First-principles data

orthorhombic Sc-Co-Ni-Al compound Sc2CoNiAl [Imm2] by r2SCAN -> CIE 1976 lightness 80, CIELAB a* -2, b* value 4, C*_ab 5
tetragonal La-Pd-Ga compound La2PdGa8 [P4/mmm] by r2SCAN -> CIE 1976 lightness 87, CIELAB a* -2, b* value 1, C*_ab 2
HfAuZn11 [C2/m] by r2SCAN -> CIE 1976 lightness 81, CIELAB a* 2, b* value -1, C*_ab 2
Y6Mg23 [Fm-3m] by r2SCAN -> CIE 1976 lightness 86, CIELAB a* -2, b* value -1, C*_ab 2
tetragonal Nb-W-Cr compound NbW4Cr [P4/mmm] by r2SCAN -> CIE 1976 lightness 81, CIELAB a* -1, b* value 1, C*_ab 1
tetragonal SrMg2InSi (strontium magnesium indium silicide) [I4mm] by r2SCAN -> CIE 1976 lightness 78, CIELAB a* 0.00, b* value 5, C*_ab 5
tetragonal LaPtSiN [P4/nmm] by r2SCAN -> CIE 1976 lightness 62, CIELAB a* 0.00, b* value 2, C*_ab 2
tetragonal Co-Ni-Zn compound CoNiZn2 [I4/mmm] by r2SCAN -> CIE 1976 lightness 81, CIELAB a* -1, b* value 14, C*_ab 14